First-principles data

rhombohedral Ba2SrReO6 (space group R-3, no. 148) was studied in r²SCAN, where its effective mass of holes in the a–b plane equals 3.0 m_0 and its hole eff. mass (c direction) equals 2.4 m_0.

Within HSE06, Ca substituting for Zr complexed with Sr substituting for Zr in monoclinic ZrO2 (remark: the host may rearrange around Ca_Zr–Sr_Zr(0); the host may rearrange around Ca_Zr(0); the host may rearrange around Sr_Zr(0)) is found to have a binding energy for neutral defects (energy released on pairing) of 1.27 eV.

Within r2SCAN+D3(BJ), orthorhombic C3H5N3O8 (space group Cmc2_1, no. 36) (under 4 GPa pressure) (remark: doubtful) is found to have an orientationally averaged effective hole mass (harmonic average) of 4.284 m_0.

Ba3SnTeS4 (space group Cmcm) was studied in r2SCAN+rVV10, where its electron effective mass for density of states calculations equals 0.59 m_0, its effective conduction band density of states (300 K) equals 1.1e+19 cm⁻³, its CB1–CB2 separation equals 0.20 eV, its m_h* equals 1.2 m_0, its valence band DOS mass equals 3.5 m_0 and its N_v at room temperature equals 1.6e+20 cm⁻³.

rhombohedral Cu3Ag (space group R-3m, no. 166) was studied in r²SCAN, where its interband imaginary permittivity ε″ at 3 eV equals 6.0 and its interband imaginary permittivity ε″ at 5 eV equals 5.4.

tetragonal Cd2SnSiSb4 (space group I-42m, no. 121) was studied in MACE-MPA-0 (machine-learned potential), where its bulk modulus K equals 38 GPa.

C9H9N5O3 (space group Cc) was studied in r2SCAN + SOC, where its spin splitting of the valence band equals 1 meV and its spin splitting of the conduction band equals 0.00 meV.

monoclinic GaTiI4 (space group C2/m, no. 12) was studied in r2SCAN+U+rVV10 shifted to the HSE06 gap, where its RI at 589 nm (along c) equals 1.33, its index of refraction along b at a wavelength of 589 nm equals 2.09 and its refractive index at 589 nm normal to the bc plane equals 2.50.

tetragonal HfPd5Ge (space group P4/mmm, no. 123) was studied in r²SCAN, where its bulk modulus K equals 177 GPa.

monoclinic MgZr2Se4 (space group P2/m, no. 10) was studied in r²SCAN, where its avg. Bader charge (Mg) equals 1.68 e, its avg. Bader charge (Zr) equals 1.80 e and its avg. Bader charge (Se) equals -1.32 e.

monoclinic ScInN2 (space group Cm, no. 8) was studied in PBEsol, where its lowest ω_opt(Γ) (< 0 if imaginary) equals 97.13 cm⁻¹, its one-third of the trace of the high-frequency dielectric tensor equals 6.840 and its n_avg (long-wavelength limit, mean over directions) equals 2.615.

tetragonal Sr2CaAu4Sn3 (space group P-4m2, no. 115) was studied in r²SCAN, where its n(Au 5d) per atom summed over filled states equals 9.7, its barycentre of the filled part of the Au 5d band referenced to the Fermi energy equals -4.89 eV, its n(Sn 5s) per atom summed over filled states equals 1.7, its barycentre of the filled part of the Sn 5s band referenced to the Fermi energy equals -7.44 eV, its n(Sn 5p) per atom summed over filled states equals 3.5 and its barycentre of the filled part of the Sn 5p band referenced to the Fermi energy equals -2.67 eV.

Within r2SCAN+rVV10, a titanium hydride (101)/chrome carbide (001) junction is found to have a work of separation (WoS) of 3.42 J m⁻², a shortest interfacial contact distance of 1.69 Å and a contact potential difference Φ(TiH2) − Φ(Cr3C2) of -0.591 eV.

Within r²SCAN, monoclinic Ba2Hf3O8 (space group C2/m, no. 12) (at T = 300 K) is found to have a median phonon mean free path for heat conduction of 57 nm, a median group velocity of heat-carrying phonons of 2.3 km s⁻¹ and a median relaxation time of heat-carrying phonons of 20 ps.

The (101) facet of orthorhombic La7GdO12 (space group I2_12_12_1, no. 24) (top layer O, then La3O3, from the bulk band edges) was studied in HSE06, where its valence band maximum below the vacuum level equals 5.08 eV.

cubic MnPd2Pb (space group Fm-3m, no. 225) ((001) biaxial strain, ε = +2.4%) was studied in HSE06, where its lowest ω_opt(Γ) (< 0 if imaginary) equals 78.75 cm⁻¹.